r²SCAN+rVV10 run on KCdGeAs2(010) surface (space group P-1, #2), Cd-terminated, with 2 As beneath finished: outer atoms move out from slab middle (Cd) = -0.09 Å
DFT (r2SCAN) run on Ca2Ir3CuSn4 (space group P-4m2) finished: absorption of a small sphere in water (400 to 700 nm) = 27 μm²/μm³, absorption of a small sphere in water (700 to 1350 nm) = 4.8 μm²/μm³
r²SCAN with HSE06 band edges run on Sn3GeO8 (space group Immm), Dy on Sn's site, site 2a at 0 0 0, in the growth that favours it most (remark: further charges may be stable) finished: formation energy with Fermi level at valence band top (charge +1) = 3.66 eV, formation energy with Fermi level at valence band top (charge 0) = 3.12 eV, formation energy with Fermi level at valence band top (charge -1) = 4.05 eV
MACE-MPA-0 (machine-learned potential) run on MgZnHfO4 (space group Imma) (remark: without LO-TO splitting) finished: top optical phonon = 654 cm-1